formula  space group  method  result  expt.
B2 TlBr  -  r2SCAN+rVV10  m$_e$* (DOS) 0.44 m0; conduction-band effective DOS at 300 K 7.4e+18 cm⁻³; gap to the next-higher conduction band 3.81 eV; hole eff. mass 0.42 m0; density-of-states mass m$_d$* for holes 0.84 m0; effective valence band density of states (300 K) 1.9e+19 cm⁻³  hole mass 0.7 m_e (cubic, polaron)
triclinic Mo$_{13}$O$_{33}$  P1  r2SCAN+U  m$_e$* (DOS) 5.2 m0; conduction-band effective DOS at 300 K 2.9e+20 cm⁻³; gap to the next-higher conduction band in the same spin channel 0.01 eV; energy distance to the bottom of the conduction band of opposite spin 0.05 eV; hole eff. mass 6.1 m0; density-of-states mass m$_d$* for holes 3.0 m0  -
monoclinic Sr$_2$CoO$_3$Cl  P2$_1$/m  r2SCAN+U  m$_e$* (DOS) 8.9 m0; conduction-band effective DOS at 300 K 6.7e+20 cm⁻³; gap to the next-higher conduction band in the same spin channel 0.02 eV; hole eff. mass 1.9 m0; density-of-states mass m$_d$* for holes 4.4 m0; effective valence band density of states (300 K) 2.3e+20 cm⁻³  -
cubic Gd$_3$In$_5$O$_{12}$  Ia$\bar{3}$d  DFT-r2SCAN  m$_e$* (DOS) 0.19 m0; conduction-band effective DOS at 300 K 2.1e+18 cm⁻³; gap to the next-higher conduction band in the same spin channel 1.95 eV; energy distance to the bottom of the conduction band of opposite spin 0.09 eV; hole eff. mass 4.6 m0; density-of-states mass m$_d$* for holes 4.7 m0  -
La2S3  P21/m  r2SCAN+rVV10  m$_e$* (DOS) 0.94 m0; conduction-band effective DOS at 300 K 2.3e+19 cm⁻³; gap to the next-higher conduction band 0.48 eV; hole eff. mass 0.98 m0; density-of-states mass m$_d$* for holes 1.2 m0; effective valence band density of states (300 K) 3.1e+19 cm⁻³  -
trigonal RbTlCaBr$_6$  P$\bar{3}$1c  r2SCAN+rVV10  m$_e$* (DOS) 1.2 m0; conduction-band effective DOS at 300 K 3.1e+19 cm⁻³; gap to the next-higher conduction band 0.00 eV; hole eff. mass 8.9 m0; density-of-states mass m$_d$* for holes 13 m0; effective valence band density of states (300 K) 1.1e+21 cm⁻³  -
orthorhombic SrNbO$_2$N  Ima2  DFT-r2SCAN  m$_e$* (DOS) 0.81 m0; conduction-band effective DOS at 300 K 1.8e+19 cm⁻³; gap to the next-higher conduction band 0.22 eV; hole eff. mass 0.55 m0; density-of-states mass m$_d$* for holes 2.1 m0; effective valence band density of states (300 K) 7.7e+19 cm⁻³  -
Na2TiS3  C2/m  DFT-r2SCAN  m$_e$* (DOS) 7.3 m0; conduction-band effective DOS at 300 K 4.9e+20 cm⁻³; gap to the next-higher conduction band 0.01 eV; hole eff. mass 0.76 m0; density-of-states mass m$_d$* for holes 1.2 m0; effective valence band density of states (300 K) 3.2e+19 cm⁻³  -
Pb3PoO4Br2  Amm2  DFT-r2SCAN  m$_e$* (DOS) 0.42 m0; conduction-band effective DOS at 300 K 6.9e+18 cm⁻³; gap to the next-higher conduction band 0.77 eV; hole eff. mass 1.3 m0; density-of-states mass m$_d$* for holes 3.0 m0; effective valence band density of states (300 K) 1.3e+20 cm⁻³  -
MgZrIrAl  F-43m  DFT-r2SCAN  m$_e$* (DOS) 2.7 m0; conduction-band effective DOS at 300 K 1.1e+20 cm⁻³; gap to the next-higher conduction band 0.39 eV; hole eff. mass 0.81 m0; density-of-states mass m$_d$* for holes 3.2 m0; effective valence band density of states (300 K) 1.4e+20 cm⁻³  -
orthorhombic TlEuCl$_3$  Cmcm  r2SCAN+rVV10  m$_e$* (DOS) 0.31 m0; conduction-band effective DOS at 300 K 4.4e+18 cm⁻³; gap to the next-higher conduction band in the same spin channel 0.71 eV; energy distance to the bottom of the conduction band of opposite spin 0.20 eV; hole eff. mass 26 m0; density-of-states mass m$_d$* for holes 23 m0  -
orthorhombic Sr$_2$UO$_4$  Pbam  r2SCAN+U  m$_e$* (DOS) 0.78 m0; conduction-band effective DOS at 300 K 1.7e+19 cm⁻³; gap to the next-higher conduction band in the same spin channel 0.35 eV; hole eff. mass 13 m0; density-of-states mass m$_d$* for holes 11 m0; effective valence band density of states (300 K) 9.2e+20 cm⁻³  -
hexagonal CaSn$_2$P$_2$  P6$_3$/mmc  r2SCAN+rVV10  m$_e$* (DOS) 1.1 m0; conduction-band effective DOS at 300 K 3e+19 cm⁻³; gap to the next-higher conduction band 0.14 eV; hole eff. mass 0.32 m0; density-of-states mass m$_d$* for holes 0.43 m0; effective valence band density of states (300 K) 7e+18 cm⁻³  -
trigonal CsYSeS  P$\bar{3}$m1  r2SCAN+rVV10  m$_e$* (DOS) 1.2 m0; conduction-band effective DOS at 300 K 3.2e+19 cm⁻³; gap to the next-higher conduction band 0.29 eV; hole eff. mass 0.88 m0; density-of-states mass m$_d$* for holes 2.1 m0; effective valence band density of states (300 K) 7.6e+19 cm⁻³  -
orthorhombic FrScO$_2$  Pna2$_1$  DFT-r2SCAN  m$_e$* (DOS) 0.33 m0; conduction-band effective DOS at 300 K 4.9e+18 cm⁻³; gap to the next-higher conduction band 1.35 eV; hole eff. mass 2.8 m0; density-of-states mass m$_d$* for holes 4.5 m0; effective valence band density of states (300 K) 2.4e+20 cm⁻³  -
trigonal KMoTeO$_6$  P$\bar{3}$1c  DFT-r2SCAN  m$_e$* (DOS) 3.0 m0; conduction-band effective DOS at 300 K 1.3e+20 cm⁻³; gap to the next-higher conduction band in the same spin channel 0.00 eV; hole eff. mass 2.3 m0; density-of-states mass m$_d$* for holes 5.3 m0; effective valence band density of states (300 K) 3e+20 cm⁻³  -
tetragonal Li$_2$TcO$_4$  I$\bar{4}$2d  DFT-r2SCAN  m$_e$* (DOS) 1.3 m0; conduction-band effective DOS at 300 K 3.8e+19 cm⁻³; gap to the next-higher conduction band in the same spin channel 0.49 eV; energy distance to the bottom of the conduction band of opposite spin 0.43 eV; hole eff. mass 7.2 m0; density-of-states mass m$_d$* for holes 5.1 m0  -
rhombohedral Ho$_3$Tm$_5$N$_8$  R$\bar{3}$m  DFT-r2SCAN  m$_e$* (DOS) 0.56 m0; conduction-band effective DOS at 300 K 1e+19 cm⁻³; gap to the next-higher conduction band 0.00 eV; hole eff. mass 0.47 m0; density-of-states mass m$_d$* for holes 1.2 m0; effective valence band density of states (300 K) 3.1e+19 cm⁻³  -
AlSiPS  P3m1  r2SCAN+rVV10  m$_e$* (DOS) 1.4 m0; conduction-band effective DOS at 300 K 4e+19 cm⁻³; gap to the next-higher conduction band 0.41 eV; hole eff. mass 0.58 m0; density-of-states mass m$_d$* for holes 1.7 m0; effective valence band density of states (300 K) 5.5e+19 cm⁻³  -
rhombohedral CsMg$_2$In$_2$Cl$_7$  R32  r2SCAN+rVV10  m$_e$* (DOS) 3.2 m0; conduction-band effective DOS at 300 K 1.5e+20 cm⁻³; gap to the next-higher conduction band 0.65 eV; hole eff. mass 2.4 m0; density-of-states mass m$_d$* for holes 2.1 m0; effective valence band density of states (300 K) 7.9e+19 cm⁻³  -
C44H24N4  P-1  r2SCAN+rVV10  m$_e$* (DOS) 3.3 m0; conduction-band effective DOS at 300 K 1.5e+20 cm⁻³; gap to the next-higher conduction band 1.95 eV; hole eff. mass 11 m0; density-of-states mass m$_d$* for holes 6.9 m0; effective valence band density of states (300 K) 4.5e+20 cm⁻³  -
CrOF  P21/c  r2SCAN+U  m$_e$* (DOS) 7.6 m0; conduction-band effective DOS at 300 K 5.3e+20 cm⁻³; gap to the next-higher conduction band in the same spin channel 0.00 eV; hole eff. mass 9.0 m0; density-of-states mass m$_d$* for holes 13 m0; effective valence band density of states (300 K) 1.1e+21 cm⁻³  -
tetragonal PN$_4$H$_8$At  P4/nbm  r2SCAN+rVV10  m$_e$* (DOS) 0.38 m0; conduction-band effective DOS at 300 K 5.8e+18 cm⁻³; gap to the next-higher conduction band 1.47 eV; hole eff. mass 1.4 m0; density-of-states mass m$_d$* for holes 2.5 m0; effective valence band density of states (300 K) 9.6e+19 cm⁻³  -
monoclinic LaCuTe$_2$  P2$_1$/c  r2SCAN+rVV10  m$_e$* (DOS) 0.34 m0; conduction-band effective DOS at 300 K 4.9e+18 cm⁻³; gap to the next-higher conduction band 0.93 eV; hole eff. mass 0.68 m0; density-of-states mass m$_d$* for holes 0.75 m0; effective valence band density of states (300 K) 1.6e+19 cm⁻³  -
orthorhombic In$_3$AlF$_6$  Immm  DFT-r2SCAN  m$_e$* (DOS) 1.4 m0; conduction-band effective DOS at 300 K 4.3e+19 cm⁻³; gap to the next-higher conduction band 0.42 eV; hole eff. mass 3.7 m0; density-of-states mass m$_d$* for holes 6.6 m0; effective valence band density of states (300 K) 4.2e+20 cm⁻³  -
monoclinic K$_2$In$_2$Sb$_2$O  C2/m  r2SCAN+rVV10  m$_e$* (DOS) 0.52 m0; conduction-band effective DOS at 300 K 9.4e+18 cm⁻³; gap to the next-higher conduction band 1.38 eV; hole eff. mass 0.42 m0; density-of-states mass m$_d$* for holes 1.8 m0; effective valence band density of states (300 K) 6e+19 cm⁻³  -
LiAc4PtO8  Cmmm  DFT-r2SCAN  m$_e$* (DOS) 6.4 m0; conduction-band effective DOS at 300 K 4.1e+20 cm⁻³; gap to the next-higher conduction band in the same spin channel 2.57 eV; hole eff. mass 21 m0; density-of-states mass m$_d$* for holes 16 m0; effective valence band density of states (300 K) 1.6e+21 cm⁻³  -
tetragonal Cs$_2$K$_2$SI$_2$  I4/mmm  r2SCAN+rVV10  m$_e$* (DOS) 0.39 m0; conduction-band effective DOS at 300 K 6.2e+18 cm⁻³; gap to the next-higher conduction band 0.69 eV; hole eff. mass 1.7 m0; density-of-states mass m$_d$* for holes 4.8 m0; effective valence band density of states (300 K) 2.6e+20 cm⁻³  -
Tl2Ni2TeO6  C2/m  r2SCAN+U  m$_e$* (DOS) 1.0 m0; conduction-band effective DOS at 300 K 2.6e+19 cm⁻³; gap to the next-higher conduction band in the same spin channel 0.85 eV; hole eff. mass 0.93 m0; density-of-states mass m$_d$* for holes 1.5 m0; effective valence band density of states (300 K) 4.7e+19 cm⁻³  -
trigonal RbTlRe$_2$O$_8$  P$\bar{3}$m1  r2SCAN+rVV10  m$_e$* (DOS) 4.3 m0; conduction-band effective DOS at 300 K 2.3e+20 cm⁻³; gap to the next-higher conduction band 0.07 eV; hole eff. mass 3.6 m0; density-of-states mass m$_d$* for holes 7.7 m0; effective valence band density of states (300 K) 5.4e+20 cm⁻³  -
monoclinic SnAs$_2$O$_7$  P2$_1$/c  DFT-r2SCAN  m$_e$* (DOS) 0.48 m0; conduction-band effective DOS at 300 K 8.4e+18 cm⁻³; gap to the next-higher conduction band 0.83 eV; hole eff. mass 14 m0; density-of-states mass m$_d$* for holes 13 m0; effective valence band density of states (300 K) 1.2e+21 cm⁻³  -
triclinic NaPr$_3$Ge$_4$O$_{13}$  P$\bar{1}$  DFT-r2SCAN  m$_e$* (DOS) 0.45 m0; conduction-band effective DOS at 300 K 7.5e+18 cm⁻³; gap to the next-higher conduction band 1.02 eV; hole eff. mass 24 m0; density-of-states mass m$_d$* for holes 13 m0; effective valence band density of states (300 K) 1.2e+21 cm⁻³  -